Calculated properties

formula & symmetry & system & method & remark & result & experiment \\
\hline
MoSn3S8 & R-3m & - & PET-MAD-S 1.6 (machine-learned potential) & - & volume per atom 23.6 Å³/atom & - \\
KSrTaO4 & P4/nmm & - & r2SCAN, of the electrons alone, at long wavelengths & - & index of refraction 1.934; birefringence 0.080 & - \\
CdZnSSe & P3m1 & - & BLYP & - & volume per atom 26.4 Å³/atom & - \\
CaO2 & I4/mmm & - & HSE06 & - & computed smallest valence-to-conduction band separation at the same k-point 5.05 eV & - \\
AlB2-type LuB2 & - & - & PBEsol & - & a 3.212 Å; c-axis lattice parameter 3.647 Å; ρ_calc 10.02 g/cm3; average nearest-neighbor distance ⟨dNN⟩ 2.103 Å & a = 3.246, c = 3.704 Å (hexagonal), density 9.76 g/cm³ (hexagonal) \\
EuY3S4 & Pmmm & - & r²SCAN & - & maximum local magnetic moment 6.71 Bohr magnetons; net magnetization 0.00 T; unsigned degree of spin polarisation at EF 0.0 %; energy of the lowest non-ferromagnetic order relative to the ferromagnetic state -6 meV per magnetic atom & - \\
B33 ZrNi & Cmcm & - & PBEsol & - & room-temperature resistivity 32.5 μΩ-cm & ZrNi (amorphous): resistivity 184 μΩ cm (metallic glass) \\
MgSn(BO3)2 & R-3c & - & r²SCAN & - & ρ_calc 4.40 g/cm3; formation energy with respect to competing phases 48 meV atom⁻¹; crystal binding energy relative to isolated atoms 5.91 eV/atom & - \\
NaAg(NO2)2 & C2/m & - & r²SCAN & - & ρ_calc 3.33 g/cm3; formation energy with respect to competing phases 154 meV atom⁻¹; crystal binding energy relative to isolated atoms 3.65 eV/atom & NaAg(NO2)2 (II, Fdd2): density 3.26 g/cm³ (298 K) \\
La2Bi3Te3I9 & Cm & - & HSE06+D3 & - & computed smallest valence-to-conduction band separation at the same k-point 2.08 eV; ρ_calc 6.14 g/cm3; formation energy with respect to competing phases 49 meV atom⁻¹ & - \\
NaGeTaO5 & C2/c & - & r2SCAN+rVV10 & without LO-TO splitting & top zone-centre optical mode 962 cm⁻¹ & - \\
cubic BN & - & +3% (001) biaxial strain, out-of-plane dimension fixed & PBEsol & - & energy difference ΔE with respect to the unstrained lattice 30.21 meV atom⁻¹; average in-plane stress (tensile positive) 25.89 GPa & - \\
KTl2NbTe4 & I-42m & - & r2SCAN with spin-orbit coupling & - & r2SCAN spin splitting at the conduction band minimum 0.000 meV; fraction of the valence-band-edge spin texture along a single axis (r2SCAN) 99 %; r2SCAN spin splitting at the valence band maximum 9 meV; r2SCAN k-linear spin-splitting coefficient at the VBM 0.40 eV Å; valence-band-edge valley splitting calculated with r²SCAN 0.000 meV & - \\
WHfSi & I4mm & - & PBEsol & - & DOS near EF (about ±0.2 eV) 0.460 states/eV per atom; mean Fermi speed 4.239 10⁵ m/s; shear modulus (VRH average) 80.45 GPa; Young's modulus E in the Hill approximation 211.3 GPa; elastic tensor component C11 304.6 GPa; elastic tensor component C12 139.1 GPa & - \\
ScAlO3(11-20) surface & R3c & slab thickness = 5.1 Å & PBE & - & surface ionisation energy 6.42 eV & - \\
La3O4I & P4/mmm & - & r²SCAN & - & ρ_calc 5.99 g/cm3; formation energy with respect to competing phases 0 meV atom⁻¹; crystal binding energy relative to isolated atoms 6.51 eV/atom & - \\
V2H & I41/amd & - & r²SCAN & - & computed energy band gap 0.00 eV & VH0.5 (alloy): band gap 0 eV (a metal, no gap) \\
CdSi4 & Fmmm & - & PET-MAD-S 1.6 (machine-learned potential) & - & volume per atom 18.8 Å³/atom & - \\
NbC & P-6m2 & on the lattice of NbN & r²SCAN & - & lowest zone-centre optic mode frequency (negative when imaginary) 536.9 cm⁻¹ & - \\
MgRh6BeP3 & P-6m2 & - & r²SCAN & - & net magnetization 0.00 μ_B/atom & - \\
CsKHfTe3 & Cmcm & - & PBE & - & volume per atom 49.9 Å³/atom & - \\
ScIn2Cl4F & P4/mmm & - & HSE06 & - & computed smallest valence-to-conduction band separation at the same k-point 2.61 eV & - \\
PbUO2F4 & C2/m & - & the Bethe-Salpeter equation (on r2SCAN's bands) & - & BSE binding energy of the lowest singlet exciton 2.202 eV; first bright exciton energy above S1 1192 meV; exciton singlet–triplet splitting 769.8 meV & - \\
fluorite-type LaH2 & Fm-3m & - & r²SCAN & - & Debye temperature from elastic constants 358.3 K & Debye temperature 243 K \\